Simulation summary

- Li2ZnGeS4 (Pmn2_1): DFT-HSE06 theoretical least direct gap 3.43 eV, density 2.90 g/cm³ [experiment: Li2ZnGeS4 (α, orthorhombic): density 2.922 g/cm³ (X-ray density); Li2ZnGeS4 (β, monoclinic, Pc): band gap 3.49 eV]
- NaLiZn2Bi2 (P-3m1), temperature: 300, doping: 20: DFT-r2SCAN conductivity mass with 10²⁰ electrons per cm³ at 300 K 0.16 mₑ, complexity factor with 10²⁰ electrons per cm³ at 300 K 11.6, peak power factor with electrons at 300 K for 10 fs along the best axis 26.4 μW/(cm K²), conductivity mass with 10²⁰ holes per cm³ at 300 K 0.21 mₑ, complexity factor with 10²⁰ holes per cm³ at 300 K 15.8, peak power factor with holes at 300 K for 10 fs along the best axis 41.1 μW/(cm K²)
- CrSCl (Pmmn): r2SCAN+rVV10 hole mass in the heaviest direction 2.49 mₑ, holes' distance to the next band at their edge 0.45 eV, electrons' least distance to the next band, among the states near their edge 0.00 eV, holes' least distance to the next band, among the states near their edge 0.28 eV
- In2Te3 (Pmmn): r2SCAN+rVV10 formation energy -0.39 eV per atom [experiment: In2Te3 (F-43m): formation enthalpy -47 kcal/mol (298 K)]
- intermetallic ZrIn3 (Pm-3m): DFT-r2SCAN volume 22.4 Å³ per atom
- intermetallic HfNi2Al5 (I4/mmm): DFT-r2SCAN density 6.26 g/cm³, energy above competing phases 13 meV/atom, cohesive energy 4.78 eV/atom, states at Fermi level 0.28 per eV per atom
- yttrium thorium oxide Y2Th2O7 (R-3m): DD-r2SCANH with spin-orbit coupling excess of the least direct gap over the band gap by DD-r2SCANH 0.24 eV
- RbSbBr6 (C2/c): r2SCAN+rVV10 formation energy -0.91 eV per atom
- Ga2BP3 (P3m1): PBE+D3 volume 17.5 Å³ per atom
- calcium lanthanum nickel carbide CaLaNi2C4 (Amm2): DFT-r2SCAN density 5.43 g/cm³, cohesive energy 6.03 eV/atom, states at Fermi level 0.35 per eV per atom
- NaLi2(BF4)3 (Cmcm): DFT-r2SCAN volume 10.9 Å³ per atom
- MgNbC2O5 (P-1): DFT-r2SCAN electronic permittivity 3.63
- BeThB2O6 (Pca2_1): r2SCAN, harmonic lowest optical phonon at Γ (negative if imaginary) by r2SCAN 54 cm⁻¹, highest phonon at Γ without the LO shift by r2SCAN 1179 cm⁻¹, lowest phonon among the waves that double the cell (negative if imaginary) by r2SCAN 32 cm⁻¹, most imaginary phonon (negative, or 0 if there is none) by r2SCAN 0 cm⁻¹, top of the phonon spectrum by r2SCAN 1203 cm⁻¹, mean phonon frequency by r2SCAN 587 cm⁻¹
- NbSiBr7Cl (C2/m): r2SCAN+D4 density 3.41 g/cm³
- intermetallic NiMo (Pm-3m), at the lattice parameters of WMo: DFT-PBE theoretical band gap 0.00 eV
- L10 AuCu (P4/mmm), at 3 GPa: DFT-PBE density of states within about 0.2 eV of the Fermi level 0.310 states/eV per atom, mean Fermi velocity 10.98 10⁵ m/s